According to GGA-PBEsol, a (100)-oriented FePtCu surface in Imm2, #44 (5.4 Å thick film) has a net magnetic moment μ of 1.11 μB per atom. According to r2SCAN meta-GGA, TaVRuAl in F-43m, #216 has an ω_p of 0.42 eV, a r.m.s. Fermi speed of 1.80 ×10⁵ m/s, a product of resistivity and mean free path of 532 ×10⁻¹⁶ Ω m² and a degree of transport spin polarisation of 2 %. According to r2SCAN+rVV10 with HSE06 band edges, Pd(100) [Fm-3m] on top of Th3N4(0001) [R-3m] (remark: this method failed a lab check: a barrier's change between two metals on one substrate) has a Schottky barrier Φ_n of 1.55 eV and a Schottky barrier Φ_p of 0.68 eV. According to r2SCAN+rVV10, LaAg8Te6 in R-3, #148 has a ρ × λ (worst axis) of 63.8 ×10⁻¹⁶ Ω m². According to r2SCAN meta-GGA, ZrCoNiZn in F-43m, #216 has a shear modulus μ of 63.9 GPa, an elastic modulus (E) of 168 GPa, a Poisson's ratio σ of 0.31, a mass per unit volume of 8.18 g/cc, a B of 151 GPa and an elastic anisotropy index Aᵁ of 0.38. According to r2SCAN meta-GGA, LiZrPtGa in F-43m (+4.5% biaxial strain in the (001) plane) has a total energy per atom referenced to zero strain of 33.08 meV atom⁻¹ and an average in-plane stress (tensile positive) of 7.431 GPa. According to r2SCAN meta-GGA, TaBe3 in R-3m, #166 has a ΔH_f of -0.26 eV/atom. According to r2SCAN meta-GGA, Ti3Pt in Pm-3n has a ΔH_f of -0.70 eV/atom. At the r2SCAN+rVV10 level, a (112)-oriented BeCdPb2As4 surface in I-42m, #121 shows an E_surf of 0.62 J/m2. According to r2SCAN+rVV10, Hg(IO3)2 in P21, #4 has a shear modulus μ of 19 GPa and an elastic modulus (E) of 50 GPa. According to r2SCAN+rVV10, hexagonal BaZrSe3 in P63/mmc has an ω_p of 0.40 eV, a r.m.s. Fermi speed of 2.17 ×10⁵ m/s, a product of resistivity and mean free path of 741 ×10⁻¹⁶ Ω m², a ħω_p,min of 0.35 eV, a maximum plasma frequency of 0.42 eV and a ρλ along the most favorable axis of 642 ×10⁻¹⁶ Ω m². At the r2SCAN meta-GGA level, Ca3Ag in Cmcm, #63 shows a hull distance of 5 meV atom⁻¹, an atomization energy per atom of 2.45 eV/atom and a mass per unit volume of 2.76 g/cc. At the r2SCAN+rVV10 level, W(110) on C-ended MoC(0001) (tungsten carbide structure) shows a work of separation of 8.56 J/m2, a work of adhesion (limited to the metal's work of cohesion) of 7.82 J/m2, a contact angle of 0 deg and an interfacial distance of 1.42 Å. At the r2SCAN meta-GGA level, Rh8Ir in I4/mmm, #139 shows a Re ε_r at 633 nm wavelength of -40 and an absorptive part ε_2 of the complex permittivity for 633 nm light of 35. According to HSE06 hybrid DFT, Li6Hf2ZrN6 in P-31m, #162 has a calculated direct band gap of 3.52 eV, a calculated band gap with SOC of 2.83 eV and a calculated SOC-corrected minimum direct gap of 3.53 eV. According to GGA-PBEsol, CoNiCu in P3m1, #156 has a cell volume per atom of 10.7 Å^3/atom. According to r2SCAN meta-GGA, CaYCu2Si2 in P-3m1, #164 has a D(E_F) of 0.25 per eV per atom. According to r2SCAN meta-GGA, ordered Ba1.5Ca0.5Pb in Ibam, #72 has a hull distance of 56 meV atom⁻¹, an atomization energy per atom of 3.01 eV/atom, a mass per unit volume of 5.45 g/cc and a DFT+SOC formation energy of -0.728 eV/atom. According to GGA-PBEsol, Ni7Ge in Fm-3m, #225 ((001) biaxial strain, ε = +2.4%) has a net magnetic moment μ of 0.32 μB per atom. According to r2SCAN meta-GGA, AgAu5Si in P4/mmm has a D(E_F) of 0.31 per eV per atom. At the r2SCAN+U level, Ni2NbO5 in Pbca, #61 shows a maximum on-site magnetic moment of 1.66 Bohr magnetons, a magnetisation μ_0M of 0.00 T and an energy of the lowest non-ferromagnetic order relative to the ferromagnetic state of -21 meV per magnetic atom. According to HSE06 hybrid DFT, ZnAl2Se4 in I-42m, #121 ((110) biaxial strain, ε = -2%) has a lowest zone-center optical phonon frequency (negative if imaginary) of 90.32 1/cm. According to r2SCAN meta-GGA, Hf3O in Cmmm, #65 has a mass per unit volume of 13.44 g/cc, a formation energy with respect to competing phases of 26 meV atom⁻¹, an atomization energy per atom of 6.92 eV/atom and a DOS at the Fermi level of 0.42 per eV per atom. At the r2SCAN meta-GGA level, Ni5SnP in P4/mmm, #123 shows a hyperbolic window width of 0.00 eV and an absorptive part ε_2 of the interband dielectric function averaged from 800 to 2500 nm of 44. At the r2SCAN meta-GGA level, hcp Cd (NM calculation) shows a mass per unit volume of 8.46 g/cc, an atomization energy per atom of 1.07 eV/atom and a DOS at the Fermi level of 0.226 per eV per atom. When Cd (P63/mmc) is measured, the cohesive energy is 1.16 eV per atom (sublimation energy). When Cd (hexagonal, P63/mmc) is measured, the density is 8.65 g/cm³ (298 K). At the r2SCAN meta-GGA level, Hg(OH)F in P212121, #19 shows a linear pressure coefficient of E_g of -85.5 meV/GPa, a calculated hydrostatic deformation potential of the gap (dE_g/dlnV) of 3.63 eV, a calculated dE_g^dir/d ln V of 2.18 eV and a B of 42.4 GPa. At the r2SCAN+rVV10 level, beta-K2Te2 (temperature: 300 K) shows a phonon thermal conductivity along the a axis of 0.63 W/m-K, a lattice thermal conductivity along the b axis of 0.63 W/m-K and a lattice thermal conductivity along the c axis of 0.45 W/m-K. According to r2SCAN meta-GGA, TmPtAl in Pnma, #62 has a thulium 5d density of states at the Fermi energy per eV per thulium atom of 0.48, a platinum 5d density of states at the Fermi energy per eV per platinum atom of 0.14 and an aluminum 3p density of states at the Fermi energy per eV per aluminum atom of 0.37. At the r2SCAN meta-GGA level, MgGa2O2 in P21/m, #11 shows a ΔH_f of -1.84 eV/atom. According to r2SCAN meta-GGA, SrPdPtGa5 in Imm2, #44 (remark: metallic, and in good metals electrons carry most of the heat) has a Pugh ratio (K/G) of 2.08, a longitudinal sound velocity of 4.07 km s⁻¹, a sound velocity v_T (shear mode) of 2.20 km s⁻¹, a Debye sound velocity v_D of 2.46 km s⁻¹, a θ_Debye of 275 K and a minimum lattice thermal conductivity κ_min of 0.67 W/m-K. According to r2SCAN+rVV10 with HSE06 band edges, Fm-3m CaTe(100) on P4mm BaTiO3(100) has a barrier height for holes going from CaTe to BaTiO3 of 3.14 eV and a barrier height for electrons going from BaTiO3 to CaTe of 1.88 eV. According to HSE06 hybrid DFT, Na2LaPaSe4 in P2/m, #10 has a calculated VBM–CBM gap of 0.00 eV.